Q: What does PBE give for HgMg2Se3 (P-3m1)?
A: The cell volume V (6 atoms) is 133.5 Å³.

Q: What does r²SCAN give for Li3NaPa2S6 (C2/m)?
A: The cell volume V is 498.2 Å³ and the number of atoms in the cell is 24.

Q: What does r²SCAN give for AuInN2Ti4 (P-6m2)?
A: The cell volume V (8 atoms) is 110.6 Å³.

Task: estimate the r²SCAN result for Ag2SrTe2 (C2/c).
Answer: cell volume V 625.2 Å³ and number of formula units Z 4

Task: estimate the r²SCAN result for Cl3EuO12 (P63/m).
Answer: cell volume V 435.2 Å³, number of formula units Z 2 and volume per atom 13.60 Å³

Q: What does HISS give for Al4FeIr6Mn (C2/m)?
A: The cell volume V is 321.1 Å³ and the number of formula units Z is 2.

Task: estimate the PET-OMAD-S (machine-learned potential) result for In4Bi3N (P-43m).
Answer: cell volume V 245.7 Å³, number of formula units Z 1 and volume per atom 30.72 Å³

Q: What does HSE06 give for Br3La (P63/mmc)?
A: The cell volume V is 232.8 Å³ and the number of atoms in the cell is 8.